When Ni3GaAl2 [#123] is calculated with r2SCAN, the formation energy relative to the convex hull is 10 meV per atom, the E_coh is 4.57 eV atom⁻¹, the density of states at the Fermi energy is 0.41 per eV per atom, the bare electronic specific heat coefficient γ is 5.76 mJ/(mol K²) and the volumetric mass density is 7.04 g/cm^3.
We ran r2SCAN, harmonic on TaAsO5 [C2] and found that its r2SCAN ratio of the top to the bottom of the first phonon gap (1 if gapless) is 1.09, its DFT-r2SCAN zero point energy is 75.7 meV per atom and its r²SCAN-calculated S_vib at 298 K is 134.4 J/(mol K).
We ran r2SCAN+rVV10 on LaCuTe2 [P21/c] and found that its isochoric molar heat capacity at 50 K is 51.2 J/(mol K), its isochoric molar heat capacity at 100 K is 82.0 J/(mol K), its isochoric molar heat capacity at 200 K is 94.8 J/(mol K), its isochoric molar heat capacity at 298 K is 97.6 J/(mol K), its isochoric molar heat capacity at 600 K is 99.2 J/(mol K) and its isochoric molar heat capacity at 1000 K is 99.6 J/(mol K).
We ran r2SCAN+rVV10 on amorphous Ta0.62Hf0.17Ge0.11Si0.1O2.31 (remark: a learned potential made the glass) and found that its phonon contribution to the entropy at 300 K is 2.37 k_B per atom and its ZPE is 75.2 meV per atom.